crystal & symmetry & system & theory & result \\
\hline
Mg2SeS & I-42d & at 600 K & DFT (r2SCAN) & cubic forces at classical thermal displacements percent of harmonic 30; four phonon percent of heat carrying phonons scattering 17; tunnelling percent of conductivity 4 \\
Y$_{2}$PdZn & P2$_{1}$/m, #11 & - & DFT (r2SCAN) & mean Bader charge (Y) 1.56 e; mean Bader charge (Pd) -1.94 e; mean Bader charge (Zn) -1.18 e \\
SrFe$_{2}$PAs & I4mm, #107 & - & DFT-LDA & density of states within about 0.4 eV of the Fermi level 0.680 states/eV per atom \\
SrCa$_{3}$Si$_{8}$ & P$\bar{3}$m1, #164 & - & linear response in r²SCAN & electron-phonon coupling λ 0.20 \\